the study of adsorption in HSE06 (starting from r2SCAN's structures) gives orthorhombic Nd2GeP(010) in Cmcm an O adsorption energy (HSE06) of -1.19 eV, a S adsorption energy (HSE06) of -1.95 eV and a ΔΔE_ads(O − S) from HSE06 hybrid DFT of 0.76 eV.

the study of adsorption in HSE06 (starting from r2SCAN's structures) predicts that rhombohedral Sc3Rh4Zn(11-20) in R-3m has an O adsorption energy (HSE06) of -1.588 eV.